When CaRhP [Pnma] is calculated with DFT (r2SCAN), the total magnetic moment is 0.00 μB per formula unit.

When PrCuPb [P63/mmc] is calculated with DFT (r2SCAN) (remark: 4f moments left out), the total magnetic moment per formula unit is 0.00 μB.

When FeSiAl [I4mm] is calculated with MGGAC (remark: other calculations of this phase find no net moment), the magnetic moment is 1.00 μB/formula unit.

We ran DFT (PBEsol) on β-MoGe2 [I4/mmm] and found that its magnetic moment is 0.00 μB per formula unit.

We ran HSEsol on Fe8Co2GaSn [I4/mmm] (remark: another spin order may be lower) and found that its magnetic moment is 26.58 μB per formula unit.

When ZnGa2GeAsP3 [P212121] is calculated with DFT (r2SCAN), the magnetic moment is 0.00 μB/formula unit.

We ran HISS on CrMn3P4 [Pm] (remark: other calculations of this phase find no net moment) and found that its magnetic moment is 8.94 μB per formula unit.

When Gd2MgCu2 [P4/mbm] is calculated with DFT (r2SCAN), the total magnetization per formula unit is 15.59 μ_B.

When Ti2VSnSe8 [P3m1] is calculated with rev-vdW-DF2 (remark: another spin order may be lower), the magnetic moment per formula unit is 1.1 μB.

When Ti8As2S9 [C2/m] is calculated with DFT (r2SCAN) (remark: the magnetic order is undecided), the total spin moment is 0.00 μB per formula unit.

When KIrSi [P4/nmm] is calculated with r2SCAN+rVV10, the total spin moment is 0.00 μB per formula unit.

We ran r2SCAN+rVV10 on RbCuBr4 [P21/c] and found that its magnetic moment is 0.00 μB per formula unit.

We ran r2SCAN+rVV10 on Mg3In2Cl8 [P-3m1] and found that its magnetic moment per formula unit is 0.00 μB.

We ran DFT (r2SCAN) on Zr2Ni3Si4 [Cmce] and found that its total magnetization per formula unit is 0.00 μ_B.

When Sc4ZrFe5 [P4/mmm] is calculated with MS-PBEl (remark: another spin order may be lower), the net moment per formula unit is 6.20 μB.

We ran hybrid DFT (HSE06) on beta-Tl3VO4 [Imm2] and found that its total magnetic moment is 0.00 μB per formula unit.

When Hf2MoWFe8 [P3m1] is calculated with DFT (PBEsol) (remark: doubtful; another spin order may be lower), the magnetic moment is 2.15 μB/formula unit.

We ran DFT (PBE) on WVO4 [Cmmm] and found that its net magnetic moment is 2.11 μB per formula unit.

We ran DFT (r2SCAN) on Sc4Os3In [P4/mmm] and found that its magnetic moment is 0.00 μB/formula unit.

We ran DFT (PBE) on B2 MnNi and found that its magnetic moment is 4.42 μB/formula unit.

We ran DFT (r2SCAN) on Y6CoBi2 [P-62m] and found that its total magnetic moment is 3.48 μB/formula unit.

We ran r2SCAN+rVV10 on Zn2PaI8 [C2/m] and found that its magnetic moment per formula unit is 0.00 μB.

When Cu2MoO5 [P-1] is calculated with r2SCAN+U (remark: the magnetic order is undecided), the total magnetization per formula unit is 2.0 μ_B.

When Zr3Pb2B4 [P-6m2] is calculated with DFT (r2SCAN), the total spin moment is 0.00 μB/formula unit.

We ran DFT (r2SCAN) on ZrNb2C2 [R-3m] and found that its total spin moment is 0.00 μB per formula unit.

When Sc2Al4C5 [R-3m] is calculated with DFT (r2SCAN) (remark: the magnetic order is undecided), the magnetic moment per formula unit is 0.46 μB.

We ran r2SCAN+U on Na5LiMn2(CO3)2(PO4)2 [Pm] and found that its total magnetic moment per formula unit is 0.00 μB.

When Si2O3Cl2 [C2] is calculated with r2SCAN+rVV10, the magnetic moment per formula unit is 0.00 μB.

We ran DFT (r2SCAN) on SrGePN3 [R-3m] and found that its net moment per formula unit is 0.00 μB.

We ran r2SCAN+U+rVV10 on Fe3F8 [C2/m] and found that its net moment is 6.00 μB/formula unit.

We ran DFT (r2SCAN) on ThZnSnO [P4/nmm] and found that its net moment per formula unit is 0.00 μB.

We ran DFT (r2SCAN) on SrMnP [P4/nmm] (remark: other calculations of this phase find no net moment) and found that its net moment per formula unit is 2.02 μB.